First-principles data

Crystal & Space group & Method & Sn 5p PDOS per atom integrated over occupied states & Normalized first moment of the occupied Sn 5p projected density of states about E$_{F}$ [eV] \\
\hline
Er3Cu4Sn4 & Immm & DFT-r2SCAN & 3.2 & -2.89 \\